compound	symmetry	theory	formation enthalpy [eV/atom]
Ba3Si6O6(CN2)3N4	P3, #143	PBE0	-1.60